* LaCu2As2O4Se2 (C2/m): r2SCAN imaginary part of the interband dielectric function at 0.5 eV 2.2, imaginary part of the interband dielectric function at 0.75 eV 0.74, imaginary part of the interband dielectric function at 1 eV 0.24, imaginary part of the interband dielectric function at 1.25 eV 0.28, imaginary part of the interband dielectric function at 1.5 eV 0.27, imaginary part of the interband dielectric function at 2 eV 6.5
* Mg4PdCu (I422): r2SCAN imaginary part of the interband dielectric function at 3 eV 5.9, imaginary part of the interband dielectric function at 5 eV 2.9
* Ra5HO4 (C2/m): r2SCAN imaginary part of the interband dielectric function at 3 eV 0.14, imaginary part of the interband dielectric function at 5 eV 2.8
* PtAg3Au4 (Immm): r2SCAN imaginary part of the interband dielectric function at 0.5 eV 62, imaginary part of the interband dielectric function at 0.75 eV 49, imaginary part of the interband dielectric function at 1 eV 25, imaginary part of the interband dielectric function at 1.25 eV 15, imaginary part of the interband dielectric function at 1.5 eV 12, imaginary part of the interband dielectric function at 2 eV 9.8
* InCu3Y2 (Fmmm): r2SCAN imaginary part of the interband dielectric function at 0.5 eV 82, imaginary part of the interband dielectric function at 0.75 eV 54, imaginary part of the interband dielectric function at 1 eV 30, imaginary part of the interband dielectric function at 1.25 eV 18, imaginary part of the interband dielectric function at 1.5 eV 15, imaginary part of the interband dielectric function at 2 eV 8.3
* Ga2Ni3Zr (P6_3/mmc): r2SCAN imaginary part of the interband dielectric function at 0.5 eV 77, imaginary part of the interband dielectric function at 0.75 eV 42, imaginary part of the interband dielectric function at 1 eV 26, imaginary part of the interband dielectric function at 1.25 eV 19, imaginary part of the interband dielectric function at 1.5 eV 18, imaginary part of the interband dielectric function at 2 eV 18
* TiNdGe (P4/nmm): r2SCAN imaginary part of the interband dielectric function at 3 eV 11, imaginary part of the interband dielectric function at 5 eV 8.9
* Co2BaAsP (I4mm): r2SCAN imaginary part of the interband dielectric function at 0.5 eV 22, imaginary part of the interband dielectric function at 0.75 eV 20, imaginary part of the interband dielectric function at 1 eV 15, imaginary part of the interband dielectric function at 1.25 eV 15, imaginary part of the interband dielectric function at 1.5 eV 13, imaginary part of the interband dielectric function at 2 eV 11
* NiY8Se3S4 (R-3m): r2SCAN imaginary part of the interband dielectric function at 0.5 eV 46, imaginary part of the interband dielectric function at 0.75 eV 43, imaginary part of the interband dielectric function at 1 eV 27, imaginary part of the interband dielectric function at 1.25 eV 14, imaginary part of the interband dielectric function at 1.5 eV 8.3, imaginary part of the interband dielectric function at 2 eV 5.3
* In3Pt4CaSr2 (P-4m2): r2SCAN imaginary part of the interband dielectric function at 3 eV 8.2, imaginary part of the interband dielectric function at 5 eV 5.0
* Ba2Cu5Zn5 (Pmmm): r2SCAN imaginary part of the interband dielectric function at 3 eV 7.6, imaginary part of the interband dielectric function at 5 eV 4.2
* GaIrNiTa (I-4m2): r2SCAN imaginary part of the interband dielectric function at 0.5 eV 11, imaginary part of the interband dielectric function at 0.75 eV 17, imaginary part of the interband dielectric function at 1 eV 18, imaginary part of the interband dielectric function at 1.25 eV 25, imaginary part of the interband dielectric function at 1.5 eV 33, imaginary part of the interband dielectric function at 2 eV 34